1. AgBiMo4O14 in I4: r2SCAN meta-GGA convex hull distance ΔE$_{hull}$ 45 meV per atom, cohesion energy 5.21 eV atom⁻¹, crystallographic density D$_x$ 4.65 g/cm^3, DFT+SOC formation energy -1.810 eV atom⁻¹